{"compound": "amorphous Zr38La29Hf19Nb14 oxide", "method": "r2SCAN+rVV10", "remark": "a learned potential made the glass", "volumetric mass density [g/cm³]": 6.41}
{"compound": "Ga2S3", "space_group": "C2/m", "measured": "Ga2S3 (Cc): density 3.75 g/cm³", "method": "r2SCAN+rVV10", "crystal density [g/cm³]": 3.48}
{"compound": "61HfO2-27BaO-12WO3 glass (mol%)", "method": "r2SCAN+rVV10", "remark": "a learned potential made the glass", "mass per unit volume [g/cm³]": 7.556, "elastic modulus [GPa]": 79.808, "average cation coordination number": 6.457, "mean bond length [angstrom]": 2.301, "energy of formation from the elements [eV/atom]": -3.423}
{"compound": "PtTe2", "space_group": "I4/mmm, #139", "measured": "PtTe2 (CdI2 type, P-3m1): density 9.8 g/cm³ (single crystal, slightly Pt-deficient, trace S, hydrostatic weighing)", "method": "rVV10", "crystal density [g/cm³]": 8.982, "mean NN distance [angstrom]": 2.738, "cell parameter a [angstrom]": 4.117, "lattice parameter c [angstrom]": 19.64, "Pt-site bond length averaged over the 5 nearest neighbours [angstrom]": 2.860}